r2SCAN predicts that CoPdPt (Cmcm) has an elastic constant (C11) of 394 GPa, an elastic constant (C12) of 123 GPa, an elastic constant (C13) of 143 GPa, an elastic constant (C22) of 328 GPa, an elastic constant (C23) of 169 GPa and an elastic constant (C33) of 323 GPa.

r2SCAN predicts that LaNb₈O₁₄ (Pbam) has an elastic constant (C11) of 257 GPa, an elastic constant (C12) of 156 GPa, an elastic constant (C13) of 135 GPa, an elastic constant (C22) of 347 GPa, an elastic constant (C23) of 140 GPa and an elastic constant (C33) of 378 GPa.

r2SCAN gives LaRhCu₂ (Pmmn) an elastic constant (C44) of 33.2 GPa, an elastic constant (C55) of 26.2 GPa and an elastic constant (C66) of 44.0 GPa.

r2SCAN predicts that Pd₂Pt₂P (Ccc2) has an elastic constant (C44) of 18.1 GPa, an elastic constant (C55) of 26.0 GPa and an elastic constant (C66) of 50.8 GPa.

r2SCAN gives AgCrTiS₄ (I2₁2₁2₁) an elastic constant (C44) of 30.8 GPa, an elastic constant (C55) of 32.3 GPa and an elastic constant (C66) of 18.6 GPa.

r2SCAN predicts that Fe3Si (Pm-3m) has an elastic constant (C11) of 217 GPa, an elastic constant (C12) of 144 GPa and an elastic constant (C44) of 131 GPa.

r2SCAN gives Gd₃Zn₁₁ (Immm) an elastic constant (C44) of 51.7 GPa, an elastic constant (C55) of 36.1 GPa and an elastic constant (C66) of 56.9 GPa.

r2SCAN gives VSiSb (P4/nmm) an elastic constant (C11) of 274 GPa, an elastic constant (C12) of 84.4 GPa, an elastic constant (C13) of 66.7 GPa, an elastic constant (C33) of 255 GPa, an elastic constant (C44) of 122 GPa and an elastic constant (C66) of 138 GPa.

r2SCAN gives MgAs₂ (I4₁22) an elastic constant (C11) of 52.2 GPa, an elastic constant (C12) of 38.7 GPa, an elastic constant (C13) of 29.2 GPa, an elastic constant (C33) of 89.3 GPa, an elastic constant (C44) of 26.9 GPa and an elastic constant (C66) of 33.8 GPa.

r2SCAN gives La₂FeSn₄ (Amm2) an elastic constant (C44) of 33.8 GPa, an elastic constant (C55) of 34.3 GPa and an elastic constant (C66) of 38.4 GPa.

r2SCAN gives Au4In2BiSb (I4/mmm) an elastic constant (C11) of 141 GPa, an elastic constant (C12) of 39.9 GPa, an elastic constant (C13) of 46.6 GPa, an elastic constant (C33) of 143 GPa, an elastic constant (C44) of 2.8 GPa and an elastic constant (C66) of 0.7 GPa.

r2SCAN gives MgAg8In2 (C2/m) an elastic constant (C46) of -0.5 GPa.

r2SCAN gives Sr₄Zr₄O₁₁ (P1) an elastic constant (C11) of 238 GPa, an elastic constant (C12) of 96.8 GPa, an elastic constant (C13) of 93.7 GPa, an elastic constant (C22) of 229 GPa, an elastic constant (C23) of 79.6 GPa and an elastic constant (C33) of 275 GPa.

r2SCAN predicts that Ca₂ZnN₂ (C2/m) has an elastic constant (C46) of 4.4 GPa.

r2SCAN+rVV10 gives MgTeO3·6H2O (R3) an elastic constant (C15) of -2.4 GPa.

r2SCAN predicts that CrFe2Rh9 (P4/mmm) has an elastic constant (C11) of 353 GPa, an elastic constant (C12) of 187 GPa, an elastic constant (C13) of 185 GPa, an elastic constant (C33) of 351 GPa, an elastic constant (C44) of 170 GPa and an elastic constant (C66) of 173 GPa.

r2SCAN predicts that Ba₂InSi (Amm2) has an elastic constant (C11) of 62.7 GPa, an elastic constant (C12) of 16.9 GPa, an elastic constant (C13) of 13.6 GPa, an elastic constant (C22) of 56.5 GPa, an elastic constant (C23) of 20.0 GPa and an elastic constant (C33) of 43.4 GPa.

r2SCAN+U predicts that LaBi₃Mn₈O₂₀ (Pm) has an elastic constant (C44) of 81.8 GPa, an elastic constant (C55) of 69.5 GPa, an elastic constant (C66) of 73.7 GPa, an elastic constant (C15) of -0.3 GPa, an elastic constant (C25) of 0.1 GPa and an elastic constant (C35) of 0.6 GPa.

r2SCAN predicts that Ca₄In₃Ge₄ (C2/m) has an elastic constant (C11) of 76.6 GPa, an elastic constant (C12) of 35.2 GPa, an elastic constant (C13) of 31.1 GPa, an elastic constant (C22) of 88.8 GPa, an elastic constant (C23) of 32.2 GPa and an elastic constant (C33) of 83.1 GPa.

r2SCAN predicts that Sc₂Mg₃Ag₄ (P3̄m1) has an elastic constant (C11) of 127 GPa, an elastic constant (C12) of 55.7 GPa, an elastic constant (C13) of 38.6 GPa, an elastic constant (C33) of 132 GPa, an elastic constant (C44) of 23.3 GPa and an elastic constant (C14) of 20.0 GPa.

r2SCAN predicts that Ba₃Pt₇B₂ (R3̄m) has an elastic constant (C11) of 210 GPa, an elastic constant (C12) of 86.5 GPa, an elastic constant (C13) of 81.7 GPa, an elastic constant (C33) of 190 GPa, an elastic constant (C44) of 36.5 GPa and an elastic constant (C14) of 5.3 GPa.

r2SCAN gives Sr₂AgGaF₈ (C2/m) (remark: elastically unstable) an elastic constant (C11) of 120 GPa, an elastic constant (C12) of 12.9 GPa, an elastic constant (C13) of 54.8 GPa, an elastic constant (C22) of 83.2 GPa, an elastic constant (C23) of 17.4 GPa and an elastic constant (C33) of 90.7 GPa.

r2SCAN gives HfTi₅N₆ (C2/m) an elastic constant (C11) of 532 GPa, an elastic constant (C12) of 155 GPa, an elastic constant (C13) of 180 GPa, an elastic constant (C22) of 523 GPa, an elastic constant (C23) of 173 GPa and an elastic constant (C33) of 510 GPa.

r2SCAN predicts that Ta₄C₃ (R3m) has an elastic constant (C11) of 562 GPa, an elastic constant (C12) of 169 GPa, an elastic constant (C13) of 166 GPa, an elastic constant (C33) of 564 GPa, an elastic constant (C44) of 144 GPa and an elastic constant (C14) of 1.8 GPa.